r²SCAN+rVV10 predicts that CrIr2O7 [C2/c] has a volume of the conventional unit cell of 405.2 Å³, a number of atoms in the cell of 40 and a volume per atom of 10.13 Å³.
AM05 gives Mg₄RhAg [P4/mmm] a volume of the conventional unit cell (6 atoms) of 107.5 Å³ and a volume per atom of 17.91 Å³.
MACE-MPA-0 (machine-learned potential) gives Ti2N2O [Cmc21] a volume of the conventional unit cell of 337.1 Å³ and a number of formula units Z of 4.
r2SCAN gives BaRh₆B₄ [P6/mmm] a volume of the conventional unit cell of 158.2 Å³ and a number of formula units Z of 1.
PBEsol gives CaPbTi2O6 [Pmm2] a volume of the conventional unit cell (10 atoms) of 126.3 Å³ and a volume per atom of 12.63 Å³.
r2SCAN predicts that ScHf₅ [P6̄2m] has a volume of the conventional unit cell of 134.7 Å³ and a number of atoms in the cell of 6.
PBEsol gives PtCuAl2 [Imm2] a volume of the conventional unit cell of 112.3 Å³, a number of atoms in the cell of 8 and a volume per atom of 14.03 Å³.
HSE06 gives In₂MnZnF₆ [Fm3̄m] a volume of the conventional unit cell of 596.8 Å³ and a number of formula units Z of 4.
r²SCAN+rVV10 predicts that Nb₃WSe₈ [P6₃/mmc] has a volume of the conventional unit cell of 517.9 Å³, a number of atoms in the cell of 24 and a volume per atom of 21.58 Å³.
r²SCAN+U+rVV10 gives KAg2MnBr6 [P1] a volume of the conventional unit cell (Z = 1) of 309.6 Å³.
r2SCAN gives BaCu₆Ga₆ [P4/mbm] a volume of the conventional unit cell (52 atoms) of 835.1 Å³ and a volume per atom of 16.06 Å³.
r2SCAN gives Cu2InAlO4 [C2/m] a volume of the conventional unit cell of 189.2 Å³ and a number of formula units Z of 2.
SCAN gives Ba₄B₁₁O₂₀F [Cmc2₁] a volume of the conventional unit cell of 1735 Å³, a number of atoms in the cell of 144 and a volume per atom of 12.05 Å³.
r2SCAN predicts that LuHfN₂ [R3̄m] has a volume of the conventional unit cell (hexagonal axes, 12 atoms) of 147.2 Å³.
PET-OMat-S (machine-learned potential) predicts that CrNi [P4/mmm] has a volume of the conventional unit cell of 22.09 Å³ and a number of atoms in the cell of 2.
PET-OMAD-S+D3(BJ) (machine-learned potential) gives c-BP a volume of the conventional unit cell of 90.26 Å³, a number of formula units Z of 4 and a volume per atom of 11.28 Å³.
HSE06 gives TiRu₂RhAl₂ [Cmmm] a volume of the conventional unit cell of 161.8 Å³ and a number of atoms in the cell of 12.
r2SCAN gives SrNi2P [R-3m] a volume of the conventional unit cell (hexagonal axes, Z = 3) of 207.8 Å³.
PBEsol predicts that PdCuSe₄ [P2/m] has a volume of the conventional unit cell (6 atoms) of 114.5 Å³.
r²SCAN+D4 predicts that NbIBr₃ [Immm] has a volume of the conventional unit cell of 637.6 Å³, a number of formula units Z of 4 and a volume per atom of 31.88 Å³.
r2SCAN predicts that Rb₂TlGaO₄ [I4̄] has a volume of the conventional unit cell of 290.2 Å³ and a number of formula units Z of 2.
PET-OMat-S (machine-learned potential) predicts that Hg4ZnSeTe4 [R3m] has a volume of the conventional unit cell (hexagonal axes) of 1026 Å³ and a number of formula units Z of 3.
r²SCAN+D3(BJ) gives LiTaO₃ [R3̄c] a volume of the conventional unit cell (hexagonal axes) of 315.1 Å³ and a number of formula units Z of 6.
GAM predicts that Na4HgP2 [R-3m] has a volume of the conventional unit cell (hexagonal axes) of 572.8 Å³ and a number of atoms in the cell of 21.